* InGa4N2As3 in #160: PET-OMAD-S (machine-learned potential) cell volume V (hexagonal axes, 30 atoms) 563.2 Å³